When wesselsite (SrCuSi4O10) (at 300 kelvin) is calculated with DFT-r2SCAN, the volumetric specific heat at constant volume is 2.03 MJ/(m³ K).
We ran DFT-r2SCAN on BaB2S3O13 [#62] (at 300 kelvin) and found that its volumetric specific heat at constant volume is 1.91 MJ/(m³ K).
When spodiosite-type Ca2CrO4Cl (at 300 kelvin) is calculated with r2SCAN+U, the volumetric specific heat at constant volume is 2.17 MJ/(m³ K).
When Sr2MgTeO6 [#12] (at 300 kelvin) is calculated with DFT-r2SCAN, the volumetric specific heat at constant volume is 2.60 MJ/(m³ K) and the force from third-order IFCs as % of that from second-order IFCs at classical thermal displacements is 14.
We ran DFT-r2SCAN on Ba2SrB6O12 [R-3c] (at 300 K) and found that its volumetric specific heat at constant volume is 1.90 MJ/(m³ K).
We ran DFT-r2SCAN on RbBe2F5 [#5] (at 300 kelvin) and found that its volumetric specific heat at constant volume is 2.16 MJ/(m³ K).